DFT results

Ba3GeSn2O9 (P-3m1), on the lattice of Ba3PbSn2O9 by r²SCAN => minimum optical phonon frequency ω_min at the Γ point (imaginary modes negative) 83.74 cm⁻¹
RuAsP (Pmn21), conduction-band electrons by r2SCAN + SOC (remark: The undoped crystal's own electrons and holes change the coefficient by 10 μV/K or more up to 10¹⁸ per cm³ at 600 K and up to 10¹⁹ at 900 K, and the second set's often at heavier doping and lower temperature too. Those values, of which some even have their sign reversed, hang on the gap, and on giving electrons and holes the same relaxation time. r2SCAN usually makes a gap too narrow. HSE06 gives these bands a gap of 0.98 eV) => thermoelectric power at 600 K and a carrier density of 1e+18 cm⁻³ -420 μV K⁻¹, thermoelectric power at 600 K and a carrier density of 1e+19 cm⁻³ -427 μV K⁻¹, thermoelectric power at 600 K and a carrier density of 1e+20 cm⁻³ -238 μV K⁻¹, thermoelectric power at 600 K and a carrier density of 1e+21 cm⁻³ -91 μV K⁻¹